First-principles data

crystal; symmetry; method; remark; result
FeRh₅Ga₄; P4/mmm, tetragonal; r2SCAN+rVV10; -; "cell volume (10 atoms) 133.5 Å³; volume per atom 13.35 Å³"
FeRh4ZnCd2; P4/mmm; rVV10; not the ground state; "cell volume 124.4 Å³; number of formula units Z 1"
RhNi₂Sn; P4/mmm, tetragonal; MACE-MPA-0 (machine-learned potential); -; cell volume (4 atoms) 55.27 Å³
Hf₆InSn; P4/mmm, tetragonal; r²SCAN; -; "cell volume 172.2 Å³; number of formula units Z 1; volume per atom 21.52 Å³"
PbFCl-type PbFI; -; LAK; -; "cell volume 170.1 Å³; number of formula units Z 2"
LaPdSn₄; Cmcm, orthorhombic; r²SCAN; -; "cell volume 618.5 Å³; number of atoms in the cell 24"
MoNi₅; P6̄2m, hexagonal; vdW-DF-cx; -; "cell volume 66.95 Å³; number of atoms in the cell 6; volume per atom 11.16 Å³"
AgNi2Al3; P2/m; r²SCAN; -; "cell volume 80.06 Å³; number of formula units Z 1"
VWHg; P4/nmm, tetragonal; r²SCAN; -; cell volume (6 atoms) 102.4 Å³
PtB; P3̄m1, trigonal; GGA-PBE; -; cell volume (4 atoms) 47.08 Å³
cubic perovskite SrGeO₃; -; GGA-PBEsol; -; "cell volume 55.00 Å³; number of atoms in the cell 5; volume per atom 11.00 Å³"
hcp Co; -; HSE; doubtful: it relaxed to a cell whose proportions differ from the given one's by over 8%; cell volume (2 atoms) 24.00 Å³